Simulation summary

Ba3TcO6 in C2/m; PBEsol; unit-cell volume (20 atoms): 324.7 Å³; volume per atom: 16.24 Å³
Ba2NiF6 in P-3m1; PET-OMat-S (machine-learned potential); unit-cell volume (9 atoms): 134.8 Å³
ZrTi2N in Cmmm; MS-B86bl; unit-cell volume (Z = 2): 121.8 Å³
silver fluoride (AgF) in P63/mmc; r2SCAN; unit-cell volume (Z = 2): 56.72 Å³; volume per atom: 14.18 Å³
NpCuPO in P4/nmm; r2SCAN; unit-cell volume (8 atoms): 118.2 Å³
WTiS3Te in P3m1; rVV10; unit-cell volume (Z = 1): 125.0 Å³; volume per atom: 20.83 Å³
barium zirconium silicate (BaZrSi3O9) in P-6c2; r2SCAN; unit-cell volume (Z = 2): 401.0 Å³
Mg4La4ZnCd3In4 in P-43m; PBEsol; unit-cell volume (16 atoms): 397.0 Å³
C4H10AuO2PSe2 in Iba2; r2SCAN+rVV10; unit-cell volume: 1874 Å³; number of atoms in the cell: 160
Nb2W2Mo in Fmm2; r2SCAN+rVV10; unit-cell volume (20 atoms): 329.3 Å³
LaMo2Ga2C in P4/mmm; PET-OMAD-S (machine-learned potential); unit-cell volume (6 atoms): 100.4 Å³; volume per atom: 16.73 Å³
AgZn2I5 in P1; PET-OMat-S (machine-learned potential); unit-cell volume: 350.5 Å³; number of atoms in the cell: 8
MgCu2SnSe4 in P-42m; MACE-MPA-0 (machine-learned potential); unit-cell volume (Z = 1): 197.4 Å³; volume per atom: 24.67 Å³
thallium astatide (TlAt) in Fm-3m; SOGGA; unit-cell volume (8 atoms): 333.4 Å³
Pt3Ag5 in Cmmm; r2SCAN-L; unit-cell volume: 268.8 Å³; number of atoms in the cell: 16
RbNaPb2Sb2 in Cm; PBEsol; unit-cell volume: 428.1 Å³; number of formula units Z: 2
K2Ce(PO4)2 in I41/amd; vdW-DF-cx; unit-cell volume: 837.7 Å³; number of atoms in the cell: 52; volume per atom: 16.11 Å³
Zn3NiO4 in Pm-3m; r2SCAN+U; unit-cell volume: 76.80 Å³; number of formula units Z: 1
Tl3OBr in Pmma; r2SCAN+rVV10; unit-cell volume: 265.4 Å³; number of formula units Z: 2; volume per atom: 26.54 Å³
TaNb3P4 in C2/m; PBEsol; unit-cell volume: 254.6 Å³; number of formula units Z: 2
GaAl3PSb3 in Pm; PBEsol; unit-cell volume: 213.4 Å³; number of formula units Z: 1
InAuO in Cmme; AM05 (remark: doubtful: it relaxed to a cell whose proportions differ from the given one's by over 8%); unit-cell volume: 233.4 Å³; number of formula units Z: 4
V2Re2C3 in C2/m; PBEsol; unit-cell volume: 140.1 Å³; number of atoms in the cell: 14
Cs2FI in P4/mbm; vdW-DF-C09; unit-cell volume (Z = 2): 298.9 Å³; volume per atom: 37.36 Å³
Pd2CuSn in P4/mmm; PBEsol; unit-cell volume (4 atoms): 60.32 Å³
InGaS2 in C2/c; r2SCAN; unit-cell volume (16 atoms): 396.6 Å³
PdSi6 in P-3m1; r2SCAN; unit-cell volume: 1350 Å³; number of atoms in the cell: 70
BaSr2Ru3O9 in P4/mmm; MACE-MPA-0 (machine-learned potential); unit-cell volume: 193.2 Å³; number of atoms in the cell: 15
ZnGa2SiAs4 in I-4; r2SCAN; unit-cell volume (16 atoms): 353.4 Å³; volume per atom: 22.09 Å³
La3Rh2Ga3 in P-62m; HSE06; unit-cell volume: 186.7 Å³; number of formula units Z: 1
MgIrNiIn in F-43m; r2SCAN-L; unit-cell volume (16 atoms): 246.6 Å³
K4CdAs2 in R-3m; HSE06; unit-cell volume (hexagonal axes, Z = 3): 820.1 Å³